With r²SCAN, we obtain for zirconium dioxide (ZrO$_{2}$) (Pbca, orthorhombic) a formation enthalpy of -3.7 eV/atom. Measurements on ZrO2 (phase not stated) find a formation enthalpy of -1100 kJ/mol (293 K).
With HSE06+D3, we obtain for InGaS$_{3}$ (Cmc2$_{1}$, orthorhombic) a formation enthalpy of -0.8 eV/atom.
Calculations on LaZnGa$_{2}$ (R$\bar{3}$m, rhombohedral) with AM05 yield a formation enthalpy of -0.5 eV/atom.
Calculations on HfCu$_{2}$Ag (Fm$\bar{3}$m, cubic) with r²SCAN yield a formation enthalpy of 0.0 eV/atom.